At the r2SCAN meta-GGA level, LaAuO2 [P63/mmc, no. 194] shows a CV at 50 K of 30.8 J/(mol K), a CV at 100 K of 50.4 J/(mol K), a CV at 200 K of 74.0 J/(mol K), a CV at 298 K of 85.2 J/(mol K), a CV at 600 K of 95.6 J/(mol K) and a CV at 1000 K of 98.0 J/(mol K).
At the r2SCAN meta-GGA level, Sr(BH4)2 [Pbcn, no. 60] shows a CV at 50 K of 26 J/(mol K), a CV at 100 K of 57 J/(mol K), a CV at 200 K of 94 J/(mol K), a CV at 298 K of 117 J/(mol K), a CV at 600 K of 170 J/(mol K) and a CV at 1000 K of 214 J/(mol K).
At the r2SCAN+rVV10 level, YBiS3 [P21/m, no. 11] shows a CV at 50 K of 36.0 J/(mol K), a CV at 100 K of 75.0 J/(mol K), a CV at 200 K of 107.0 J/(mol K), a CV at 298 K of 116.0 J/(mol K), a CV at 600 K of 122.5 J/(mol K) and a CV at 1000 K of 124.0 J/(mol K).
At the r2SCAN meta-GGA level, K2Pt(CN)6 [P-31m] shows a CV at 50 K of 87 J/(mol K), a CV at 100 K of 153 J/(mol K), a CV at 200 K of 236 J/(mol K), a CV at 298 K of 274 J/(mol K), a CV at 600 K of 316 J/(mol K) and a CV at 1000 K of 340 J/(mol K).
At the r2SCAN+rVV10 level, BiAlSe [P21/m] shows a CV at 50 K of 29.7 J/(mol K), a CV at 100 K of 48.6 J/(mol K), a CV at 200 K of 64.5 J/(mol K), a CV at 298 K of 69.6 J/(mol K), a CV at 600 K of 73.5 J/(mol K) and a CV at 1000 K of 74.4 J/(mol K).
According to r2SCAN meta-GGA, Ag2O(SO4) [C2/m, no. 12] has a CV at 50 K of 45.6 J/(mol K), a CV at 100 K of 79.2 J/(mol K), a CV at 200 K of 119.2 J/(mol K), a CV at 298 K of 144.0 J/(mol K), a CV at 600 K of 178.4 J/(mol K) and a CV at 1000 K of 191.2 J/(mol K).
According to r2SCAN meta-GGA, Mn5B6 [Cmmm, no. 65] has a CV at 50 K of 8 J/(mol K), a CV at 100 K of 52 J/(mol K), a CV at 200 K of 135 J/(mol K), a CV at 298 K of 187 J/(mol K), a CV at 600 K of 246 J/(mol K) and a CV at 1000 K of 263 J/(mol K).
According to r2SCAN+rVV10, Na3Tl3CaI8 [R-3m] has a CV at 50 K of 252 J/(mol K), a CV at 100 K of 330 J/(mol K), a CV at 200 K of 362 J/(mol K), a CV at 298 K of 369 J/(mol K), a CV at 600 K of 372 J/(mol K) and a CV at 1000 K of 374 J/(mol K).
According to r2SCAN meta-GGA, 2H-AgGaO2 [P63/mmc, no. 194] has a CV at 50 K of 16.0 J/(mol K), a CV at 100 K of 35.6 J/(mol K), a CV at 200 K of 64.0 J/(mol K), a CV at 298 K of 79.2 J/(mol K), a CV at 600 K of 93.6 J/(mol K) and a CV at 1000 K of 97.6 J/(mol K).
According to r2SCAN+rVV10, Ba2Ag2HfSe5 [C2/m, no. 12] has a CV at 50 K of 124 J/(mol K), a CV at 100 K of 199 J/(mol K), a CV at 200 K of 235 J/(mol K), a CV at 298 K of 243 J/(mol K), a CV at 600 K of 248 J/(mol K) and a CV at 1000 K of 249 J/(mol K).
According to r2SCAN+U, wurtzite MnO has a CV at 50 K of 9.2 J/(mol K), a CV at 100 K of 19.2 J/(mol K), a CV at 200 K of 33.8 J/(mol K), a CV at 298 K of 41.0 J/(mol K), a CV at 600 K of 47.4 J/(mol K) and a CV at 1000 K of 49.0 J/(mol K). When MnO (manganosite, Fm-3m) is measured, the heat capacity is 45.44 J/(mol K) (298 K).
At the r2SCAN+rVV10 level, K2ZnBr4 [P21] shows a CV at 50 K of 96.6 J/(mol K), a CV at 100 K of 142.1 J/(mol K), a CV at 200 K of 164.5 J/(mol K), a CV at 298 K of 170.1 J/(mol K), a CV at 600 K of 173.6 J/(mol K) and a CV at 1000 K of 174.3 J/(mol K).
At the r2SCAN+U level, MgFeRhO4 [P4122] shows a CV at 50 K of 9.8 J/(mol K), a CV at 100 K of 38.5 J/(mol K), a CV at 200 K of 95.9 J/(mol K), a CV at 298 K of 128.8 J/(mol K), a CV at 600 K of 161.0 J/(mol K) and a CV at 1000 K of 169.4 J/(mol K).
According to r2SCAN meta-GGA, La2TeF4 [R-3m, no. 166] has a CV at 50 K of 45.5 J/(mol K), a CV at 100 K of 98.0 J/(mol K), a CV at 200 K of 144.9 J/(mol K), a CV at 298 K of 159.6 J/(mol K), a CV at 600 K of 170.8 J/(mol K) and a CV at 1000 K of 172.9 J/(mol K).
According to r2SCAN meta-GGA, Co5PtS8 [F-43m, no. 216] has a CV at 50 K of 43 J/(mol K), a CV at 100 K of 139 J/(mol K), a CV at 200 K of 260 J/(mol K), a CV at 298 K of 304 J/(mol K), a CV at 600 K of 337 J/(mol K) and a CV at 1000 K of 344 J/(mol K).
According to r2SCAN meta-GGA, BaZnSi3O8 [P-1, no. 2] has a CV at 50 K of 46 J/(mol K), a CV at 100 K of 98 J/(mol K), a CV at 200 K of 170 J/(mol K), a CV at 298 K of 216 J/(mol K), a CV at 600 K of 282 J/(mol K) and a CV at 1000 K of 307 J/(mol K).